* chromium arsenate [Cmmm]: r2SCAN+U net moment 0.00 μB/formula unit
* Li3Sn4 [Im-3m]: DFT (r2SCAN) net moment 0.00 μB/formula unit
* HfFe4Si2 [Pnnm]: DFT (r2SCAN) (remark: the magnetic order is undecided) net moment 0.00 μB/formula unit
* μ-Nb6Co7: AM05 (remark: other calculations of this phase find no net moment) net moment 2.30 μB/formula unit